Computed values

- trigonal Ru2ZnO6 (#150), absolute temperature 300 K: DFT (r2SCAN) median free path ℓ of the phonons that carry heat 82 nm, median speed of heat-carrying phonons 3.8 km s⁻¹, median phonon scattering time for heat-carrying modes 22 ps
- Ga3AlN4 (P3m1), -0.8% uniaxial strain along [0001]: DFT (PBEsol) conduction-band effective mass 0.21 m0
- orthorhombic InHg2RbTe4 (#23), (010)-oriented surface, thickness t = 8.8 Å: rev-vdW-DF2 VBM depth below vacuum 5.47 eV
- trigonal Al3In3N2As4 (#156): DFT (r2SCAN) unit-cell parameter a 3.896 Å, cell length c 19.17 Å, ρ_calc 4.962 g/cm3, mean nearest-neighbour (NN) spacing 2.297 Å